Computed values

We ran r2SCAN meta-GGA on MgZnC in P4/nmm (3 + 3 superlattice) and found that its median energy of optical transitions is 4.697 eV.
We ran PET-OMat-S (machine-learned potential) on Cs₄AuCuAs₂ in C2/m, monoclinic (P = 4 GPa) and found that its average volume per atom is 31 Å3/atom.
We ran r2SCAN meta-GGA on SrAu₃Ga₂ in C2/m, monoclinic and found that its formation energy from the elements is -0.5 eV per atom.
When Ca₂GaSi in P2₁/m, monoclinic is calculated with r2SCAN meta-GGA, the unscreened Drude plasma frequency ħω_p is 2.60 eV, the minimum principal-axis bare plasma energy ħω_p,min is 1.72 eV, the first (lowest) plasmon energy is 13.03 eV, the percentage of solar radiation absorbed by an opaque slab is 58 %, the daylight transmission at 10 nm thickness is 30 % and the width of the energy range where the principal components of Re ε differ in sign is 0.11 eV.
We ran DFT (PBEsol) on GaAl2N2P in P21 and found that its formation energy from the elements is -0.8 eV per atom.
When Sn vacancy in BaZnSnS4 in Fdd2 (site 16b at 0.07 0.38 0.29, in the growth that favours it most) is calculated with r2SCAN+rVV10 with HSE06 band edges (remark: further charges may be stable), the defect formation energy at the valence band maximum (q = +2) is -0.33 eV, the defect formation energy at the valence band maximum (q = +1) is 0.90 eV, the defect formation energy at the valence band maximum (q = 0) is 1.86 eV, the defect formation energy at the valence band maximum (q = -1) is 4.56 eV, the defect formation energy at the valence band maximum (q = -2) is 6.55 eV and the defect formation energy at the valence band maximum (q = -3) is 9.52 eV.
We ran r2SCAN+DMFT at 600 K with a fixed double counting on La₃Ni₂In₃ in P6̄2m, hexagonal (double counting: fixed, bands: r2scan, kelvin: 600) and found that its proportion of states on the magnetic ions at the poorer edge of the DMFT band gap, defined as 0 if the gap is absent or set by a broad band is 0.00 %.
We ran r2SCAN meta-GGA on P on Sc's site in amorphous Sc2O3 (mean over sites, Fermi level at the valence band's top, against black P and hcp Sc) (remark: the same calculation in HSE06 failed its lab check; a learned potential made the glass) and found that its defect formation energy (q = +2) is 0.00 eV, its defect formation energy (q = +1) is 3.75 eV, its defect formation energy (q = 0) is 5.74 eV and its defect formation energy (q = -1) is 9.68 eV.
We ran HSE06 hybrid DFT on RbAgZrSe₂S in P2₁/m, monoclinic and found that its calculated minimum vertical gap between the valence and conduction bands is 1.27 eV and its calculated Eg (with SOC) is 1.14 eV.
We ran r2SCAN+rVV10 on the (10-10) surface of Cs3Bi2Br9 in P-3m1 (ending in CsBr over 2 Br, from the bulk band edges) and found that its surface ionization energy is 6.0 eV.
We ran r2SCAN+U on Rb2NaMoF6 in Fm-3m and found that its Nv at 300 K is 2.1e+21 cm^-3 and its ΔE to next VB (same spin) is 0.00 eV.
When a dilute Si solute in beta-elemental tin in I4₁/amd, tetragonal is calculated with r2SCAN meta-GGA (remark: it replaces Sn), the impurity solution energy relative to its pure element is 0.92 eV, the solute relaxation volume is -11.1 Å³ per solute atom and the strongest solute–vacancy binding energy among neighboring sites is 0.06 eV.
We ran r2SCAN+rVV10 on a ThOSe (001)/InGaP₂ (001) [zincblende (100)] stack and found that its work of interfacial separation is 0.80 J m-2, its minimum distance across the interface d_min is 2.69 Å and its interfacial dipole shift is 0.06 eV.
When the C–vacancy pair moving on the N sublattice in BN (boron nitride) (hexagonal, q = 0) is calculated with CCSD(T) embedded in RPA+ (remark: this method missed its lab check), the 3D migration barrier is 6.12 eV.
When In₂CrTeO₈ in Cmmm, orthorhombic is calculated with r2SCAN meta-GGA, the CBM effective mass is 18.00 m₀.
When electrons in SrPt₃Al₂ in P6/mmm, hexagonal is calculated with HSE06 + SOC, the peak relaxation-time-normalized power factor at 300 K is 1.4 ×10¹⁰ W/(m K² s), the peak relaxation-time-normalized power factor at 600 K is 1.9 ×10¹⁰ W/(m K² s) and the peak relaxation-time-normalized power factor at 900 K is 2.8 ×10¹⁰ W/(m K² s).
When monolayer WSi2N4 on Y(0001) is calculated with r2SCAN+rVV10 (remark: the sheet didn't stay whole), the unrelaxed separation energy per unit area is 2.174 J m-2, the interfacial spacing is 2.622 Å, the contact work function is 3.167 eV and the E_vac(with sheet) − E_vac(without sheet) is 0.810 eV.
We ran HSE06 + SOC on electrons in K2ThF6 in P-62m and found that its thermopower at 300 K for a doping level of 1e+18 cm⁻³ is -504 μV K⁻¹, its thermopower at 300 K for a doping level of 1e+19 cm⁻³ is -308 μV K⁻¹, its thermopower at 300 K for a doping level of 1e+20 cm⁻³ is -133 μV K⁻¹ and its thermopower at 300 K for a doping level of 1e+21 cm⁻³ is -26 μV K⁻¹.
We ran r2SCAN+rVV10 on Y₆BTe₅ in C2/m, monoclinic and found that its intensity reflection coefficient at 450 nm is 27 %, its intensity reflection coefficient at 550 nm is 23 %, its intensity reflection coefficient at 633 nm is 28 % and its intensity reflection coefficient at 650 nm is 29 %.
When electrons in double perovskite Sr₂YSbO₆ is calculated with r2SCAN + SOC, the peak relaxation-time-normalized power factor at 300 K is 8.5 ×10¹⁰ W/(m K² s), the peak relaxation-time-normalized power factor at 600 K is 27 ×10¹⁰ W/(m K² s) and the peak relaxation-time-normalized power factor at 900 K is 48 ×10¹⁰ W/(m K² s).
We ran DD-RSH-CAM on Ga on N's site in Ca3Ga2N4 in C2/c (site 8f at 0.12 0.33 0.02) (remark: further charges may be stable) and found that its (+/4+) transition level above the valence band is 1.21 eV, its (+/4+) transition level below the conduction band is 2.32 eV, its (0/+) donor level above the valence band is 1.59 eV, its donor ionization energy (0/+) is 1.95 eV, its acceptor ionization energy (-/0) is 2.18 eV and its (-/0) acceptor level below the conduction band is 1.36 eV.
We ran r2SCAN meta-GGA on MgFeRu2C in P4/mmm and found that its NN Fe–C separation is 1.91 Å, its NN Ru–C separation is 2.03 Å and its NN Mg–Ru separation is 2.79 Å.
We ran r2SCAN meta-GGA on Ga₂PSb in P3m1, trigonal and found that its formation energy from the elements is -0.3 eV per atom.
When Mg4La2AlInO2 in I4/mmm is calculated with HISS, the lowest zone-center optical phonon frequency (negative if imaginary) is -62.89 1/cm.
We ran r2SCAN meta-GGA on YRu₂IrB in P4/mmm, tetragonal and found that its DOS at EF with SOC is 0.58 per eV per atom and its cohesive energy Ec including the spin-orbit interaction is 6.26 eV per atom.
When NaInGe₂O₆ in C2/c, monoclinic is calculated with HSE06 hybrid DFT, the calculated energy band gap is 4.4 eV.
When Ba₂GdO₃Br in P4/nmm, tetragonal is calculated with r2SCAN meta-GGA, the NN Gd–O separation is 2.18 Å, the NN Ba–O separation is 2.47 Å and the NN Gd–Br separation is 3.25 Å.
We ran r2SCAN + SOC on electrons in CsAl(NH2)4 in P4/n and found that its thermopower at 300 K for a doping level of 1e+18 cm⁻³ is -379 μV K⁻¹, its thermopower at 300 K for a doping level of 1e+19 cm⁻³ is -191 μV K⁻¹ and its thermopower at 300 K for a doping level of 1e+20 cm⁻³ is -57 μV K⁻¹.
When Ge₂SSe₂Te in P3m1, trigonal is calculated with DFT-LDA, the average volume per atom is 22 Å3/atom.
We ran HSEsol on Fe5Ir in Amm2 (+0.75% shear strain between [100] and [001]) (remark: doubtful) and found that its maximum spin magnetic moment on a single atom is 3.031 μB.
We ran r2SCAN meta-GGA on SrMgZn10 in Pmmm and found that its ρλ along the worst axis is 16.8 ×10⁻¹⁶ Ω m².
We ran r2SCAN meta-GGA on Cu₂In₂Se₃S in C2, monoclinic and found that its mean phonon frequency ⟨ω⟩ for Cu atoms is 112 1/cm, its mean phonon frequency ⟨ω⟩ for In atoms is 122 1/cm, its mean phonon frequency ⟨ω⟩ for Se atoms is 154 1/cm and its mean phonon frequency ⟨ω⟩ for S atoms is 260 1/cm.